Computed values

r2SCAN+rVV10 gives SrO2(001) on KrF2(101) a work of separation of 0.554 J/m², a shortest distance across of 2.21 Å and an interface dipole of -2.78 eV.
r2SCAN+rVV10 gives I4/mmm Na2HgO2(110) on F-43m InP(110) a work of separation of 0.56 J/m², a shortest distance across of 2.20 Å and an interface dipole of -2.32 eV.
r2SCAN+rVV10 gives InN(10-10) on Ge(111) a work of separation of 2.08 J/m², a shortest distance across of 1.95 Å and an interface dipole of -0.35 eV.
r2SCAN+rVV10 predicts that LaB6(111) on Mo2N(001) has a work of separation of 2.24 J/m², a shortest distance across of 1.58 Å and a contact potential of 0.0851 eV.
r2SCAN+rVV10 gives Te(10-10) on RbErS2(10-14) a work of separation of 0.35 J/m², a shortest distance across of 2.84 Å and an interface dipole of 0.72 eV.
r2SCAN+rVV10 gives SnO(001) on As2Te3(001) a work of separation of 0.331 J/m², a shortest distance across of 3.22 Å and an interface dipole of -0.276 eV.
r2SCAN+rVV10 predicts that Ag(111) on WO3(010) (monoclinic tungsten trioxide structure) (remark: this method failed a lab check: a work of adhesion's change between two substrates) has a work of separation of 0.63 J/m², a work of adhesion (at most twice the metal's surface energy) of 0.63 J/m² and a contact angle of 120 degrees.
r2SCAN+rVV10 predicts that LiTl(111) on Bi4Se3(0001) has a work of separation of 0.77 J/m², a shortest distance across of 2.50 Å and a contact potential of -1.84 eV.
r2SCAN+rVV10 gives Zr(0001) on La2Si2O7(011) (remark: this method failed a lab check: work of separation) a work of separation of 1.41 J/m².
r2SCAN+rVV10 predicts that PtCoO2(01-12) on InS(101) (remark: this method failed a lab check: work of separation) has a work of separation of 0.914 J/m².
r2SCAN+rVV10 gives Co2MnSi(110) on GdGaO3(001) (remark: this method failed a lab check: work of separation) a work of separation of 1.78 J/m².
r2SCAN+rVV10 predicts that TlInS2(0001) on AlInN2(110) [wurtzite (10-10)] has a work of separation of 0.480 J/m², a shortest distance across of 2.66 Å and an interface dipole of -0.401 eV.